Computed values

* Au$_3$Ba$_6$Bi (space group P2$_1$/m, monoclinic): DFT-r2SCAN shortest Ba–Au bond length 3.23 Å, shortest Ba–Bi bond length 3.58 Å
* TiCoIrIn (space group F-43m): DFT-r2SCAN lightness (L*) 77, a* coordinate in CIELAB color space -2, color parameter b* -4, CIELAB chroma C* 5
* Rb2S2 (space group P-62m): r2SCAN+rVV10 band gap pressure coefficient 31.2 meV/GPa, theoretical band gap volume deformation potential -0.59 eV, theoretical direct-gap volume deformation potential a$_V$ -1.08 eV, K 18.9 GPa
* Cu$_6$Zn (space group R$\bar{3}$, rhombohedral): DFT-r2SCAN Zn quadrupolar coupling magnitude 2.73 MHz, maximum zinc nuclear quadrupole resonance (NQR) frequency 0.819 MHz
* CHf$_2$Sn MAX phase (space group P6$_3$/mmc, hexagonal): DFT-r2SCAN ρ 11.70 g/cm^3, energy above the convex hull of competing phases -25 meV atom⁻¹, cohesive energy per atom 6.77 eV atom⁻¹, density of states at the Fermi level 0.37 per eV per atom [lab value: density 11.8 g/cm³ (theoretical density from lattice parameters)]
* InMgS$_4$V (space group Imma, orthorhombic): DFT-r2SCAN In quadrupolar coupling magnitude 134 MHz, maximum indium nuclear quadrupole resonance (NQR) frequency 22.3 MHz, V-site V$_{zz}$ -7.72 ×10²¹ V/m², quadrupole asymmetry parameter for vanadium 0.32, V quadrupolar coupling magnitude 9.71 MHz, maximum vanadium nuclear quadrupole resonance (NQR) frequency 2.06 MHz
* Ir$_5$Rh (space group Amm2, orthorhombic), (1 1 0)-oriented surface, d$_{slab}$ = 5.8 Å: DFT-PBEsol N(E) within ~0.2 eV of E$_F$ 1.200 states/eV per atom
* HgMg$_2$S$_2$Se (space group R3m, rhombohedral): DFT-PBEsol (remark: without LO-TO splitting) highest phonon wavenumber at q = 0 (without LO–TO splitting) 333 cm-1
* Cs2AgInAt6 (space group Fm-3m): r2SCAN+rVV10 imaginary dielectric function ε$_2$ (interband only) at 3 eV 2.5, imaginary dielectric function ε$_2$ (interband only) at 5 eV 3.8
* CaCo2O4 (space group Pnma), C on O's site, site 4c at 0.3 0.25 0.85: r2SCAN with HSE06 band edges (remark: further charges may be stable) zero-phonon line for hole capture in charge state -1 2.63 eV, Franck-Condon shift d$_{FC}$ for capture of a hole by a center of charge -1 0.43 eV, mean phonon energy ħω for hole capture at q = -1 64 meV, lower bound on the Huang–Rhys factor S for hole capture in charge state -1 6.8, classical barrier ΔE$_b$ for non-radiative hole capture in the -1 charge state 2.82 eV, luminescence band maximum for radiative capture of a hole by the defect with charge -1 2.20 eV
* RhBe (space group Pm-3m), (111) surface, ending in Be over Rh: DFT-r2SCAN electron work function 4.81 eV
* HfS$_6$SnTi (space group R$\bar{3}$, rhombohedral), +2.25% [11$\bar{2}$0] uniaxial strain: r2SCAN+D3(BJ) elastic strain energy 3.776 meV atom⁻¹, σ$_{uniaxial}$ (tensile > 0) 2.565 GPa
* orthorhombic PtSi(101) on cubic GeTe(111): r2SCAN+rVV10 with HSE06 band edges (remark: this method failed a lab check: a barrier's change between two metals on one substrate) n-type barrier height 0.331 eV, p-type barrier height -0.0496 eV
* Au$_2$In$_2$Sc$_3$ (space group Cmmm, orthorhombic): DFT-r2SCAN bulk modulus 85 GPa
* Al$_2$CdN$_4$Si (space group Pnma, orthorhombic): r2SCAN+rVV10 formation energy -1.19 eV atom⁻¹
* Y3Pt2ZnIn3 (space group P-62m): DFT-r2SCAN lightness (L*) 79, a* coordinate in CIELAB color space 2, color parameter b* 6, CIELAB chroma C* 6
* ScSe$_4$Y$_2$ (space group Imma, orthorhombic): r2SCAN+rVV10 small-sphere absorption in water over the 400–700 nm range 5.0 μm²/μm³, small-sphere absorption in water over the 700–1350 nm range 17 μm²/μm³
* KLaNaNbO$_5$ (space group P4/nmm, tetragonal), temperature: 300 K: DFT-r2SCAN lattice thermal conductivity κ$_L$ in the a direction 3.2 W m-1 K-1, LTC along the b-axis 3.2 W m-1 K-1, phonon thermal conductivity parallel to c 2.1 W m-1 K-1
* kieserite-type MgSeO$_4$·H$_2$O (space group C2/c, monoclinic): DFT-r2SCAN bulk modulus 51 GPa
* Al$_2$Ti$_2$W (space group C2/m, monoclinic), ε$_{biax}$ = -2.4% in the (001) plane: HSEsol cell volume per atom 15.1 Å³ per atom
* alpha-N$_4$Si$_3$, B$_\text{Si}$: r2SCAN, against HSE06's band edges acceptor transition level relative to the valence band maximum 1.27 eV, deepest defect energy level (above the VBM or below the CBM, whichever is closer) 1.27 eV, defect-related photoluminescence (PL) peak energy 4.10 eV, classical carrier capture barrier ΔE$_b$ 5.44 eV
* ITl (space group Fm$\bar{3}$m, cubic): DFT-HSE06 theoretical band gap E$_g$ 2.59 eV [lab value: ITl (Cmcm): band gap 2.79 eV]
* C19H14FNO2 (space group P-1): r2SCAN+rVV10 electron effective mass m$_e$* at 8° to [110] 4.9 m_0, electron effective mass m$_e$* at 17° to [1$\bar{1}$1] 14 m_0, m$_e$* (18° from c*) 37 m_0
* As$_3$InZn$_4$ (space group R$\bar{3}$m, rhombohedral), p-type carriers: HSE06+SOC Seebeck coefficient at 900 K and a carrier concentration of 1e+18 cm⁻³ -18 μV K⁻¹, Seebeck coefficient at 900 K and a carrier concentration of 1e+19 cm⁻³ -18 μV K⁻¹, Seebeck coefficient at 900 K and a carrier concentration of 1e+20 cm⁻³ -15 μV K⁻¹, Seebeck coefficient at 900 K and a carrier concentration of 1e+21 cm⁻³ 12 μV K⁻¹
* (C$_{12}$H$_{10}$O$_4$N$_2$)Cl$_2$ (space group C2, monoclinic): r2SCAN+rVV10 number of electrons in occupied 2p states per C atom 2.5, normalized first moment of the occupied C 2p projected density of states about the VBM -5.31 eV, number of electrons in occupied 1s states per H atom 0.6, normalized first moment of the occupied H 1s projected density of states about the VBM -6.40 eV, number of electrons in occupied 2p states per O atom 4.6, normalized first moment of the occupied O 2p projected density of states about the VBM -3.77 eV
* Tm3GaO6 (space group Cmc21): DFT-r2SCAN cell volume per atom 12.5 Å³ per atom
* monoclinic tridymite (SiO2) (space group Cc): r2SCAN, of the electrons alone, at long wavelengths Δn 0.004, refractive index n 1.469 [lab value: SiO2 (quartz (amethyst), P3121): size of the birefringence 0.009 (single crystal); SiO2 (α-cristobalite): refractive index 1.484 (single value)]
* melt-quenched amorphous Al$_{40}$O$_{60}$, Br$_\text{i}$: DFT-HSE06 (remark: this method missed its lab check; a learned potential made the glass; often inside a band) standard deviation of the site distribution of vertical levels for the 0 to +1 transition, referenced to the valence band top 0.11 eV
* 2H-S$_2$Ta: r2SCAN+D3(BJ) lowest zone-center optical phonon frequency (negative if imaginary) 25.62 cm-1
* CdCs$_2$O$_4$Th (space group P2/m, monoclinic): r2SCAN shifted to the HSE06 gap optical absorption edge at 1 μm⁻¹ (direct transitions only) 4.09 eV, theoretical absorption onset relative to the band gap 0.48 eV, optical absorption edge at 10 μm⁻¹ (direct transitions only) 4.90 eV, linear absorption coefficient (direct transitions, 589 nm) 0.00 per μm, maximum theoretical PV efficiency for a 0.5-micrometer-thick absorber (direct absorption only) 0.0 %
* Au$_5$In$_4$Ni (space group C2/m, monoclinic): DFT-r2SCAN smallest interatomic separation 2.637 Å
* Cs$_2$O$_3$S (space group P$\bar{3}$m1, trigonal): DFT-r2SCAN energy above hull (E$_{hull}$) 102 meV atom⁻¹, cohesive energy per atom 3.98 eV atom⁻¹, ρ 4.05 g/cm^3